Computed values

Calculations on half-Heusler HoPtSb with DFT (r2SCAN) yield a me* (DOS) of 0.055 m₀, a CB effective density of states at room temperature of 3.2e+17 per cm³, a spacing of the two lowest CBs of 1.19 eV, a valence-band hole effective mass of 0.23 m₀, a valence-band density-of-states effective mass of 0.77 m₀ and an effective density of states in the valence band at room temperature of 1.7e+19 per cm³.
Calculations on LuZrTi4Co6 [I4/mmm] with PET-OMat-S (machine-learned potential) yield a C44 of 33.79 GPa, a Poisson's ratio (Hill) of 0.357, a polycrystalline P-wave velocity of 5.096 km s⁻¹, a polycrystalline shear wave velocity of 2.405 km s⁻¹ and a Debye temperature from elastic wave velocities of 332.4 K.
Calculations on Ca2C3 [Fdd2] with DFT (r2SCAN) yield a formation enthalpy of -0.14 eV per atom.
With r2SCAN+U, we obtain for monoclinic lithium manganese hydroxysulfate (LiMn(SO4)(OH)) [P2_1/c, monoclinic] an effective mass of electrons along the crystallographic b axis of 0.53 m₀, an electron effective mass at 4° from the c axis of 0.55 m₀ and a me* (4° from a*) of 0.65 m₀.
Calculations on monoclinic Ac1 Ca2 K1 Se4 [P2/m, monoclinic] with hybrid DFT (HSE06) yield a theoretical electronic band gap of 2.24 eV.
With hybrid DFT (HSE06), we obtain for rhombohedral cadmium monosulfide (CdS) [R3m, rhombohedral] (+2.25% biaxial strain in (0001), no Poisson relaxation) a lowest optical phonon frequency at Γ (imaginary shown as negative) of 33.16 1/cm.
With phonons alone in r2SCAN, at 300 K, we obtain for tetragonal As4 Se1 Y5 [I4/m, tetragonal] (spin-orbit: if heavy) an intrinsic (phonon-limited) resistivity ρ at room temperature of 18.04 μΩ-cm and a conduction-electron mean free path at room temperature calculated with r2SCAN plus any correction for spin-orbit interaction of 17.6 nm.
Calculations on C18H20N8O2Pt [P-1] with r2SCAN+rVV10 yield an electric field gradient Vzz at O of -16.6 ×10²¹ V/m², an asymmetry parameter of the electric field gradient at O of 0.92, a magnitude of the O quadrupole coupling constant of 10.3 MHz and a highest nuclear quadrupole resonance frequency of oxygen of 2.76 MHz.
Calculations on triclinic Cs2 O5 S2 [P1, triclinic] with HSE06+BSE yield an exciton binding energy (lowest direct state) of 2.231 eV, an EX (lowest bright state) of 3.108 eV and a BSE refractive index at 589 nm of 1.733.
With PBEsol+DMFT, we obtain for orthorhombic Mn2 Os1 Si1 [Pmmm, orthorhombic] ((100)-plane biaxial strain: +2.4%) a largest persistent d-electron local moment in the paramagnet of 2.677 μB and a maximum equal-time d-shell moment of 3.029 μB.
With HSE12s, we obtain for monoclinic Fe1 Rb1 Se2 [C2/c, monoclinic] a net magnetization of 0.00 μB per atom.
With r2SCAN+rVV10, we obtain for orthorhombic Ba2 Cs1 S4 Sn1 [Cmcm, orthorhombic] a daylight transmittance of a 10 nm film of 93 %, a width of the photon-energy range with hyperbolic dispersion of 1.34 eV and an average interband contribution to Im(ε) in the 800–2500 nm range of 0.00.